First-principles data

## Mo7Cr in R-3m
DFT-r2SCAN results
formation energy: 0.06 eV per atom

## Co4AuGa5 in P4/mmm
DFT-r2SCAN results
formation energy: -0.13 eV per atom